triclinic C₆H₁₆B₁₀ (P-1) | r2SCAN+rVV10 | E above hull: 102 meV per atom | cohesive energy of the solid: 4.68 eV/atom | mass density: 1.16 g/cc
RbMgFe2Br8 (P1) | r2SCAN+U+rVV10 | E above hull: 63 meV per atom | mass density: 3.95 g/cc
C12H12MnN10O2S2 (P21/c) | r2SCAN+rVV10 | E above hull: 224 meV per atom | cohesive energy of the solid: 4.85 eV/atom | mass density: 1.72 g/cc
triclinic Cd1 O12 Pu3 Rb2 (P1) | r2SCAN | E above hull: 46 meV per atom | cohesive energy of the solid: 4.88 eV/atom | mass density: 6.05 g/cc | formation enthalpy with spin-orbit coupling: -2.388 eV/atom
Ta2SiTe4 (P21/c) | r2SCAN+rVV10 | E above hull: 0.0 meV per atom | cohesive energy of the solid: 4.95 eV/atom | mass density: 8.30 g/cc | formation enthalpy with spin-orbit coupling: -0.440 eV/atom
monoclinic C1 Cl1 N2 Pm1 (P2₁/m) | r2SCAN (remark: 4f levels left out) | E above hull: 0.0 meV per atom | mass density: 4.85 g/cc
C15H13Cl2N5Zn (C2/c) | r2SCAN+rVV10 | E above hull: 185 meV per atom | cohesive energy of the solid: 4.99 eV/atom | mass density: 1.75 g/cc
Fr4ZrSe4 (I-42m) | r2SCAN+rVV10 | E above hull: 4 meV per atom | mass density: 5.46 g/cc | formation enthalpy with spin-orbit coupling: -1.477 eV/atom
orthorhombic Ce1 Rb1 S3 Zn1 (Cmcm) | r2SCAN+rVV10 | E above hull: 20 meV per atom | cohesive energy of the solid: 4.40 eV/atom | mass density: 3.97 g/cc
tetragonal Bi1 Cs1 Mn1 (P4/nmm) | r2SCAN+rVV10 | E above hull: 0.0 meV per atom | cohesive energy of the solid: 2.66 eV/atom | mass density: 6.25 g/cc | formation enthalpy with spin-orbit coupling: -0.374 eV/atom
Rb2Mg3CdF12 (R-3m) | r2SCAN | E above hull: 80 meV per atom | cohesive energy of the solid: 3.96 eV/atom | mass density: 3.47 g/cc
hexagonal B4 Co11 Nd3 (P6/mmm) | r2SCAN | E above hull: 73 meV per atom | mass density: 8.48 g/cc | net magnetic moment excluding 4f moments: 9.93 μB per formula unit
Ba2MgUS6 (P21/c) | r2SCAN+rVV10 | E above hull: 0.0 meV per atom | cohesive energy of the solid: 5.01 eV/atom | mass density: 4.81 g/cc | formation enthalpy with spin-orbit coupling: -1.950 eV/atom
hexagonal O9 Si3 Ta1 Tl1 (P-6c2) | r2SCAN | E above hull: 0.0 meV per atom | cohesive energy of the solid: 6.40 eV/atom | mass density: 5.11 g/cc | formation enthalpy with spin-orbit coupling: -2.837 eV/atom
tetragonal As2 Ba1 Li2 (I4/mmm) | r2SCAN | E above hull: 0.0 meV per atom | cohesive energy of the solid: 3.22 eV/atom | mass density: 4.53 g/cc
monoclinic KV₃O₈ (potassium trivanadate) (P2₁/m) | r2SCAN | E above hull: 0.0 meV per atom | cohesive energy of the solid: 5.66 eV/atom | mass density: 3.32 g/cc
LiTl2HgBr5 (Cmc21) | r2SCAN+rVV10 | E above hull: 23 meV per atom | cohesive energy of the solid: 2.59 eV/atom | mass density: 6.30 g/cc | formation enthalpy with spin-orbit coupling: -0.941 eV/atom
monoclinic In3 Te6 U1 Y2 (C2/m) | r2SCAN+rVV10 | E above hull: 36 meV per atom | cohesive energy of the solid: 4.14 eV/atom | mass density: 6.24 g/cc | formation enthalpy with spin-orbit coupling: -0.987 eV/atom
monoclinic Cd1 Cu1 F6 Na2 (P2₁/c) | r2SCAN+U | E above hull: 33 meV per atom | mass density: 4.38 g/cc
monoclinic Cd1 Np3 O12 Rb2 (C2/c) | r2SCAN | E above hull: 55 meV per atom | cohesive energy of the solid: 5.30 eV/atom | mass density: 5.91 g/cc | formation enthalpy with spin-orbit coupling: -2.585 eV/atom
monoclinic Np1 O8 Pb1 Te2 (C2/m) | r2SCAN+rVV10 | E above hull: 39 meV per atom | cohesive energy of the solid: 4.80 eV/atom | mass density: 7.20 g/cc | formation enthalpy with spin-orbit coupling: -1.790 eV/atom
monoclinic K3 Pm2 Se6 Tb1 (C2/m) | r2SCAN+rVV10 (remark: 4f levels left out) | E above hull: 1 meV per atom | mass density: 4.87 g/cc
tetragonal Ba1 S4 Sr1 Zr1 (I4mm) | r2SCAN+rVV10 | E above hull: 84 meV per atom | cohesive energy of the solid: 5.38 eV/atom | mass density: 3.93 g/cc
rhombohedral Cr1 O6 Y3 (R-3) | r2SCAN+U | E above hull: 30 meV per atom | mass density: 5.12 g/cc
monoclinic Mn1 O11 P4 (P2₁/c) | r2SCAN+U | E above hull: 0.0 meV per atom | mass density: 2.68 g/cc
monoclinic O6 Sr2 U1 V1 (P2₁/c) | r2SCAN+U | E above hull: 0.0 meV per atom | mass density: 6.77 g/cc
triclinic Cr1 P1 Se3 (P-1) | r2SCAN+rVV10 | E above hull: 24 meV per atom | cohesive energy of the solid: 3.53 eV/atom | mass density: 4.79 g/cc
rhombohedral Cs2 O12 Ru1 Te3 (R-3m) | r2SCAN | E above hull: 0.0 meV per atom | cohesive energy of the solid: 4.03 eV/atom | mass density: 5.91 g/cc | formation enthalpy with spin-orbit coupling: -1.322 eV/atom
trigonal Cd1 S14 Si2 Y6 (P3) | r2SCAN | E above hull: 10 meV per atom | cohesive energy of the solid: 5.16 eV/atom | mass density: 3.95 g/cc
Ba9Ta2(N3)N9 (P-1) | r2SCAN | E above hull: 44 meV per atom | cohesive energy of the solid: 4.95 eV/atom | mass density: 6.06 g/cc | formation enthalpy with spin-orbit coupling: -0.960 eV/atom
TiSn3O8 (Immm) | r2SCAN | E above hull: 28 meV per atom | cohesive energy of the solid: 5.31 eV/atom | mass density: 6.30 g/cc | formation enthalpy with spin-orbit coupling: -2.200 eV/atom
tetragonal Au2 Br4 Cd1 (I-42m) | r2SCAN+rVV10 | E above hull: 232 meV per atom | cohesive energy of the solid: 2.41 eV/atom | mass density: 6.65 g/cc | formation enthalpy with spin-orbit coupling: -0.256 eV/atom